Na$_{2}$MnTe$_{2}$ (Ibam, orthorhombic) by r²SCAN+rVV10 => mean phonon frequency (Na) 130 cm-1, mean phonon frequency (Mn) 165 cm-1, mean phonon frequency (Te) 88 cm-1
TiV2Cr (P4/mmm) by r²SCAN => states at the Fermi level 1.18 per eV per atom
CuZnNiF$_{6}$ (P4$_{2}$nm, tetragonal) by r²SCAN+U (remark: elastically unstable) => density 4.95 g/cm³
K$_{4}$P$_{3}$ (Cmcm, orthorhombic) by r²SCAN+rVV10 => interband ε2 (0.5 eV) 0.11, interband ε2 (0.75 eV) 0.01, interband ε2 (1 eV) 0.16, interband ε2 (1.25 eV) 0.52, interband ε2 (1.5 eV) 1.7, interband ε2 (2 eV) 1.5
YAu2Zn2Ga2 (R-3m) by r²SCAN => energy of formation -0.43 eV/atom
Ca$_{4}$PdAu$_{3}$ (Pmm2, orthorhombic) by r²SCAN => field gradient Vzz (Pd) -4.45 ×10²¹ V/m², field gradient's asymmetry (Pd) 0.63, quadrupole coupling size (Pd) 71.0 MHz, highest NQR line (Pd) 20.0 MHz
AgFe$_{2}$GaTe$_{4}$ (I$\bar{4}$2m, tetragonal), calculated at 300 K by r²SCAN+rVV10 => lattice thermal conductivity 3.8 W/(m K), isotopically pure lattice thermal conductivity 3.8 W/(m K), lattice thermal conductivity in 100 nm grains 2.1 W/(m K), lattice thermal diffusivity 2.7 mm²/s, isochoric heat capacity 1.39 MJ/(m³ K), heat capacity weighted anharmonic linewidth percent of frequency 1.2
Ta$_{2}$Ti$_{2}$GeSi (P4mm, tetragonal) by PBEsol => density of states within about 0.2 eV of the Fermi level 0.562 states/eV per atom